First-principles data

compound	symmetry	theory	formation energy [eV atom⁻¹]
C14H14B2N2NiO8S4	P-1, triclinic	r²SCAN+rVV10	-0.52